Crystal & Symmetry & Theory & Remark & Result \\
\hline
Ga₂Ge₃Os₃ & P1̄ & DFT (r2SCAN) & - & magnetic moment 0.00 μB/formula unit \\
V2Mn2Fe5Al4 & Cmcm & DFT (r2SCAN) & - & total spin moment 6.71 μB per formula unit \\
AlN₂Y & I4̄2d & DFT (r2SCAN) & - & total spin moment per formula unit 0.00 μB \\
CoCrCsF₆ & C2/m & DFT (r2SCAN) & other calculations of this phase find no net moment & total magnetic moment 3.00 μB/formula unit \\
Ag₄S₅Te & P1̄ & r2SCANh & - & magnetic moment per formula unit 0.00 μB \\
Ag₂Br₃IZn & R3̄m & r2SCAN+rVV10 & - & total magnetic moment 0.00 μB/formula unit \\
Bi₈CaY₇ & Fm3̄m & DFT (r2SCAN) & - & net moment 0.00 μB/formula unit \\
CrN₅VW₃ & R3m & DFT (r2SCAN) & not the ground state & total magnetic moment per formula unit 4.77 μB \\
Ti3Pt2Ga & P4/mmm & DFT (r2SCAN) & - & net magnetic moment 0.00 μB per formula unit \\
Cl₆TeTl₂ & Fm3̄m & r2SCAN+rVV10 & - & net magnetic moment 0.00 μB per formula unit \\
Ti2V2O7 & P-1 & r2SCAN+U & - & total magnetic moment per formula unit 0.00 μB \\
AsCaLi & P6̄2m & DFT (r2SCAN) & - & magnetic moment 0.00 μB/formula unit \\